[r2SCAN] Ta4Ru5Zn (P4/mmm, #123): L* (CIELAB colour) = 78, a* (CIELAB colour) = 0.00, b* = -1, C*_ab = 1
[r2SCAN] Ce3Ni6Si2 (Im-3m, #229): 11 component of the elastic stiffness tensor in Voigt notation = 159 GPa, 12 component of the elastic stiffness tensor in Voigt notation = 80.7 GPa, 44 component of the elastic stiffness tensor in Voigt notation = 61.0 GPa
[r2SCAN] Dy2ZnS4 (Pnma, #62) (remark: 4f levels left out): slope of E_g versus pressure = -22.9 meV/GPa, theoretical band gap volume deformation potential = 1.65 eV, theoretical direct band gap deformation potential ∂E_g,dir/∂ln V = 1.65 eV, B = 71.9 GPa
[HSE06] Si2(CN2)N2 (Aea2), Al on Si's site (remark: further charges may be stable): 0–0 transition energy for electron capture starting from charge state 0 = 5.16 eV, Franck-Condon shift d_FC for capture of an electron by a center of charge 0 = 0.57 eV, mean energy of the phonons coupled to electron capture by a center of charge 0 = 89 meV, Huang–Rhys factor S (lower bound, electron capture, q = 0) = 6.3, classical barrier height E_b for radiationless electron capture at defect charge 0 = 9.34 eV, photoluminescence peak energy for radiative recombination of a conduction-band electron with the defect in charge state 0 = 4.60 eV